DFT results

Calculations on Ga2TeSeCl2 (space group No. 4) (gap: HSE06, wavelength: 193, period: 100, width: 30, height: 150) with r²SCAN with the gap of HSE06, with independent particles yield a film's refractive index n at 193 nm of 2.36 and a film's extinction coefficient k at 193 nm of 1.60.